{"compound": "V-Ni compound VNi3", "space_group": "P63/mmc", "method": "MACE-MPA-0 (machine-learned potential)", "unit cell volume [Å³]": 89.79, "number of formula units Z": 2}
{"compound": "SiS", "space_group": "Cmc21", "method": "DFT-LDA", "unit cell volume (Z = 4) [Å³]": 166.1}
{"compound": "Pt2Ni2SiGe3", "space_group": "Pm", "method": "PET-OMat-S (machine-learned potential)", "volume of the unit cell [Å³]": 118.7, "number of formula units Z": 1}
{"compound": "fluorite-type ScH2", "method": "r²SCAN", "unit cell volume (12 atoms) [Å³]": 108.6}
{"compound": "strontium titanium tin oxide (Sr2TiSnO6)", "space_group": "I4/m", "method": "DFT-LDA", "unit cell volume (20 atoms) [Å³]": 245.3, "volume per atom [Å³]": 12.26}
{"compound": "Zn2Sb2Te5", "space_group": "R-3m", "method": "HSEsol", "conventional cell volume (hexagonal axes) [Å³]": 827.0, "number of atoms in the cell": 27}
{"compound": "ScAgSe2", "space_group": "P3m1", "method": "GGA-PBEsol", "unit cell volume [Å³]": 91.93, "number of formula units Z": 1}
{"compound": "C7H10N6O8", "space_group": "C2/c", "method": "r2SCAN+rVV10", "unit cell volume [Å³]": 1081, "number of atoms in the cell": 124, "volume per atom [Å³]": 8.720}
{"compound": "thallium tungsten oxide (Tl2W2O7)", "space_group": "P21/c", "method": "r²SCAN", "unit cell volume (Z = 2) [Å³]": 338.8, "volume per atom [Å³]": 15.40}
{"compound": "Co-Ni-Au-Sn compound CoNiAu2Sn8", "space_group": "Pmmm", "method": "GGA-PBEsol", "unit cell volume (Z = 1) [Å³]": 264.9, "volume per atom [Å³]": 22.08}
{"compound": "Al-Zn compound AlZn3", "space_group": "R-3m", "method": "GGA-PBEsol", "unit cell volume (hexagonal axes) [Å³]": 177.0, "number of atoms in the cell": 12, "volume per atom [Å³]": 14.75}
{"compound": "ZrNiCuAl", "space_group": "P-6m2", "method": "SevenNet-l3i5 (machine-learned potential)", "unit cell volume (Z = 2) [Å³]": 122.2}